Simulation summary

formula	symmetry	system	functional	remark	result
PbTiTeO6	P312	-	DFT (r2SCAN)	-	static dielectric constant 27.0
Ge5SSe3Te	R3m, no. 160	at 3 GPa	DFT (r2SCAN)	-	lowest optical phonon at the zone centre (negative if imaginary) 44.41 cm⁻¹
In4NAs2Bi	I-4	-	DFT-PBEsol	-	lowest optical phonon at the zone centre (negative if imaginary) 38.66 cm⁻¹
ScInS3	Cmc2_1, no. 36	-	r²SCAN+rVV10	-	lattice thermal conductivity along a at 300 K by the Boltzmann equation in r2SCAN 8.38 W/(m K); lattice thermal conductivity along b at 300 K by the Boltzmann equation in r2SCAN 1.39 W/(m K); lattice thermal conductivity along c at 300 K by the Boltzmann equation in r2SCAN 5.93 W/(m K); free path beyond which half of the heat is carried at 300 K by the Boltzmann equation in r2SCAN 60.6 nm; mean lattice thermal conductivity with one isotope of each element at 300 K by the Boltzmann equation in r2SCAN 5.25 W/(m K); share of the heat-carrying phonons' scattering that is by four-phonon collisions at 300 K by the Boltzmann equation in r2SCAN 10.8 %
HgHfSe2	R-3m, no. 166	-	r²SCAN+rVV10 shifted to the HSE06 gap	-	computed onset above band gap 0.02 eV; onset of direct absorption at 10 per μm 1.90 eV; direct absorption at 589 nm 18 per μm; efficiency of an ideal solar cell 0.5 μm thick by direct absorption 25.0 %
Ca3Te2S	P-3m1, no. 164	at 300 K	r²SCAN+rVV10	-	cubic forces at classical thermal displacements percent of harmonic 19; four phonon percent of heat carrying phonons scattering 8; tunnelling percent of conductivity 2
Na2U2SiO8F2	I4_1/amd, no. 141	valence-band holes	HSE06 + spin-orbit coupling	-	Seebeck coefficient at 900 K (doping 1e+18 per cm³) 718 μV/K; Seebeck coefficient at 900 K (doping 1e+19 per cm³) 520 μV/K; Seebeck coefficient at 900 K (doping 1e+20 per cm³) 323 μV/K; Seebeck coefficient at 900 K (doping 1e+21 per cm³) 128 μV/K
BaMgMnTe3	Cmcm, no. 63	-	DFT (r2SCAN)	-	mean field temperature 188 K; Curie Weiss temperature -258 K; magnon bandwidth 23 meV; fastest magnon speed 16 km/s; slowest magnon speed 0.39 km/s
YCuAs2	I4/mmm, no. 139	-	DFT (r2SCAN)	-	band centre from the Fermi level (filled shells, As 4p) -3.29 eV
Sc2Fe3Al	P63/mmc	(11-20) surface	DFT (r2SCAN)	-	surface energy 1.95 J/m²
(11-20)-oriented Hf3ZrC2N2 surface	R3m, no. 160	6.5 Å film	HISS	-	work function 3.15 eV
Cu2HfO4	I4_1/a, no. 88	temperature: 300	Boltzmann equation in PET-OMat, on a structure that the potential relaxed and DFT didn't	without scattering by spins	mean lattice thermal conductivity at 300 K by the Boltzmann equation in a learned potential 8.76 W/(m K); lattice thermal conductivity in its best direction at 300 K by the Boltzmann equation in a learned potential 9.47 W/(m K); lattice thermal conductivity in its worst direction at 300 K by the Boltzmann equation in a learned potential 7.32 W/(m K); ratio of the best direction's lattice thermal conductivity to the worst's at 300 K by the Boltzmann equation in a learned potential 1.29; mean lattice thermal conductivity with one isotope of each element at 300 K by the Boltzmann equation in a learned potential 8.83 W/(m K); lattice thermal conductivity along a at 300 K by the Boltzmann equation in a learned potential 9.47 W/(m K)
hexagonal La2O3	P-3m1	at 300 K	DFT (r2SCAN)	-	lattice thermal conductivity within one 100 nm grain (a) 3.2 W/(m K); lattice thermal conductivity within one 100 nm grain (b) 3.2 W/(m K); lattice thermal conductivity within one 100 nm grain (c) 3.0 W/(m K)
Ca(OH)Cl	P63mc	-	DFT (r2SCAN)	-	field gradient Vzz (Ca) 3.92 ×10²¹ V/m²; field gradient's asymmetry (Ca) 0.00; quadrupole coupling size (Ca) 3.87 MHz; highest NQR line (Ca) 0.828 MHz; field gradient Vzz (O) 11.9 ×10²¹ V/m²; field gradient's asymmetry (O) 0.00
P63/mcm Hf5Ge3(10-10) on P-6m2 WC(10-11)	-	-	r²SCAN+rVV10	-	work of separation 4.30 J/m²; shortest distance across 2.37 Å; contact potential -0.446 eV
ZnNiCr4Se8	F-43m, no. 216	-	DFT (r2SCAN)	-	log moment slope with log volume 0.51
AmGe(PO4)2	C2/m, no. 12	-	DFT (r2SCAN)	-	net magnetic moment 0.58 μB per atom
La4AuBr5	C2/m	-	r²SCAN+rVV10	-	mean Bader basin volume (La) 24.5 Å³; mean Bader basin volume (Au) 38.4 Å³; mean Bader basin volume (Br) 38.7 Å³
RuAl(110) on YB2(10−11) (aluminium diboride structure)	-	-	r²SCAN+rVV10	-	work of separation 3.35 J/m²; work of adhesion (at most twice the metal's surface energy) 3.35 J/m²; contact angle 76 degrees; spacing 1.92 Å
Ta0.64Nb0.27Si0.09O2.46 glass	-	-	r²SCAN+rVV10	a learned potential made the glass; this method failed its lab check; its conductivities tend to be low	Allen-Feldman thermal conductivity (600 K) 0.826 W/(m K)
ZnAs2 (zinc diarsenide)	Pna2_1, no. 33	-	r²SCANh	-	electronic permittivity 9.77; lowest optical vibration at Γ 59 cm⁻¹; highest vibration at Γ, with the longitudinal shift 277 cm⁻¹
Ca2Ge2As3P	C2	-	r²SCANh	-	electronic permittivity 9.27; lowest optical vibration at Γ 51 cm⁻¹; highest vibration at Γ, with the longitudinal shift 405 cm⁻¹
MoSSe	R3m, no. 160	ultrathin sheet, 4 layers	optB88-vdW	doubtful	mean electron effective mass 0.53 electron masses
(010)-oriented wurtzite-derived beryllium silicon nitride surface	-	11.5 Å film	DFT (r2SCAN)	-	surface electron affinity 2.70 eV